At the DFT-r2SCAN level, ScNiRh (Imma) shows a real part of the dielectric function at 633 nm of -6.3 and an absorptive part ε_2 of the complex permittivity for 633 nm light of 29.